DFT results

According to r2SCAN meta-GGA, Ti4NiC2 (I4/mmm) has a B_0 of 181 GPa.

At the PET-MAD, Reuss's bound at 300 K, on a structure that the potential relaxed and DFT didn't level, Pb (Fm-3m) shows a B_0 of 42 GPa. Measurements on it find a bulk modulus of 43 GPa (fcc).